compound  space group  case  theory  Δμ_tot [Bohr magnetons]
Na2CaUF8  No. 119  neutral V_F center, F-rich  r²SCAN+U  1
double perovskite Ca2CrSbO6  -  neutral V_O center, site 4e at 0.34 0.03 0.25, O-rich  r²SCAN+U  0.0
GeSe2  No. 72  neutral V_Ge center, Ge-rich  r²SCAN+rVV10  0.0
yavapaiite-type SrGe(PO4)2  No. 12  neutral V_Ge center, Ge-rich  r2SCAN  0.0
double perovskite Ca2FeWO6  No. 14  neutral V_Ca center, Ca-rich  r²SCAN+U  2
pyroxmangite (MnSiO3)  -  neutral V_Mn center, site 2i at 0.04 0.07 0.1, Mn-rich  r²SCAN+U  5
BaS6  No. 61  neutral V_Ba center, Ba-rich  r²SCAN+rVV10  0.0